Simulation summary

r²SCAN+SOC predicts that CuC$_2$NH$_2$Br (P$\bar{1}$) has a spin splitting of the valence band of 0.00 meV, a k-linear spin-splitting coefficient of the valence band of 0.00 eV Å, a SOC-induced conduction-band spin splitting of 0.00 meV and a CB spin-splitting coefficient α of 0.00 eV Å. r²SCAN+SOC predicts that PaBiS$_4$ (C2/m) has a spin splitting of the valence band of 0.00 meV, a k-linear spin-splitting coefficient of the valence band of 0.00 eV Å, a SOC-induced conduction-band spin splitting of 0.00 meV and a CB spin-splitting coefficient α of 0.00 eV Å.